Simulation summary

titanium nitride (100) (Fm-3m)/niobium monoboride (001) (Cmcm) stack by r2SCAN+rVV10 => work of interfacial separation 2.10 J/m², minimum distance across the interface d_min 2.22 angstrom, contact potential difference V_CPD -0.602 eV
triclinic C12H6N2S3 [P-1] by r2SCAN + SOC => SOC-induced valence-band spin splitting 0.00 meV, k-linear spin-splitting coefficient of the valence band 0.00 eV Å, SOC-induced conduction-band spin splitting 0.00 meV, spin-splitting strength α in the conduction band 0.00 eV Å
orthorhombic HfIn2 [Cmcm] by DFT-r2SCAN => intraband plasma frequency 4.08 eV, root-mean-square Fermi velocity 4.94 ×10⁵ m/s, ρλ 16.1 ×10⁻¹⁶ Ω m², minimum plasma energy ħω_p 3.60 eV, ħω_p (max) 4.67 eV, ρ × λ (best axis) 11.3 ×10⁻¹⁶ Ω m²
rhombohedral ordered Sr0.375Ca0.625Te [R-3m] by DFT-HSE06 => calculated VBM–CBM gap 2.32 eV